Crystal	Symmetry	Method	Result
NiRh2O4	Imma	r²SCAN	cell volume 304.9 Å³; number of formula units Z 4
Rh2IrSn3 intermetallic	Amm2	r²SCAN	volume of the conventional unit cell 235.3 Å³; number of formula units Z 2